Calculated properties

With PBEsol, we obtain for MnFe2Ni (C2/m) (remark: doubtful; another spin order may be lower) a total spin moment of 2.00 μB/formula unit.